{"formula": "Sr2CuO3", "sg": "Immm", "case": "at 600 K", "xc": "r2SCAN meta-GGA", "percentage ratio of third-order to harmonic forces under classical thermal sampling": 24, "100 × τ_4ph⁻¹/τ_total⁻¹ for heat-carrying modes": 9, "percentage contribution of tunneling to thermal conductivity": 8}
{"formula": "ordered AgGa0.5Al0.5O2", "sg": "No. 164", "case": "T/K = 300", "xc": "r2SCAN meta-GGA", "percentage ratio of third-order to harmonic forces under classical thermal sampling": 16, "100 × τ_4ph⁻¹/τ_total⁻¹ for heat-carrying modes": 12, "percentage contribution of tunneling to thermal conductivity": 1}
{"formula": "GaZrMoO6", "sg": "P42nm", "case": "at 300 K", "xc": "r2SCAN+U", "percentage ratio of third-order to harmonic forces under classical thermal sampling": 14, "100 × τ_4ph⁻¹/τ_total⁻¹ for heat-carrying modes": 9, "percentage contribution of tunneling to thermal conductivity": 16}
{"formula": "CaPO3", "sg": "No. 14", "case": "T/K = 300", "xc": "r2SCAN meta-GGA", "percentage ratio of third-order to harmonic forces under classical thermal sampling": 15, "100 × τ_4ph⁻¹/τ_total⁻¹ for heat-carrying modes": 11, "percentage contribution of tunneling to thermal conductivity": 7}
{"formula": "LaBiAl2O6", "sg": "Imm2", "case": "at 300 K", "xc": "r2SCAN meta-GGA", "percentage ratio of third-order to harmonic forces under classical thermal sampling": 13, "100 × τ_4ph⁻¹/τ_total⁻¹ for heat-carrying modes": 11, "percentage contribution of tunneling to thermal conductivity": 15}
{"formula": "Co3Sb4O6F6", "sg": "No. 146", "case": "T/K = 300", "xc": "r2SCAN+U", "percentage ratio of third-order to harmonic forces under classical thermal sampling": 18, "100 × τ_4ph⁻¹/τ_total⁻¹ for heat-carrying modes": 21, "percentage contribution of tunneling to thermal conductivity": 30}
{"formula": "Na5Tb4Si4O16F", "sg": "I-4", "case": "at 300 K", "xc": "r2SCAN meta-GGA", "percentage ratio of third-order to harmonic forces under classical thermal sampling": 14, "100 × τ_4ph⁻¹/τ_total⁻¹ for heat-carrying modes": 17, "percentage contribution of tunneling to thermal conductivity": 31}
{"formula": "Mg2ZnSb2", "sg": "No. 72", "case": "T/K = 300", "xc": "r2SCAN meta-GGA", "percentage ratio of third-order to harmonic forces under classical thermal sampling": 26, "100 × τ_4ph⁻¹/τ_total⁻¹ for heat-carrying modes": 14, "percentage contribution of tunneling to thermal conductivity": 15}